When Ba(OH)2 (Cc) is calculated with r²SCAN, the unit cell volume (Z = 4) is 246.2 Å³.
When Rb4Mg3F10 (I4/mmm) is calculated with r²SCAN, the cell volume V (Z = 2) is 494.4 Å³.
We ran PET-OMat-S (machine-learned potential) on NiRhPt4Al6 (I4/mmm) and found that its volume of the unit cell (24 atoms) is 343.8 Å³.
When PtNi3GeSi3 (Pm) is calculated with PET-OMat-S (machine-learned potential), the volume of the conventional unit cell is 106.7 Å³ and the number of atoms in the cell is 8.